DFT results

crystal  space group  method  energy above the convex hull [meV per atom]  cohesive energy per atom [eV atom⁻¹]  Fermi-level density of states [per eV per atom]  bare electronic specific heat coefficient γ [mJ/(mol K²)]  calculated density [g/cm3]
V2MoFe  P4/mmm  r²SCAN  45  4.99  0.62  5.80  7.78